Computed values

Within r²SCAN+SOC, Y2CoZnC (No. 123) is found to have an orbital moments (spins along c, Co) of 0.061 μB and an orbital moments (spins along a, Co) of 0.042 μB. Within DFT (r2SCAN), Nb5In2 (C2/m) is found to have a colour CIELAB (L*) of 79, a colour CIELAB (a*) of 1, a colour CIELAB (b*) of 3 and a colour CIELAB (C*) of 3.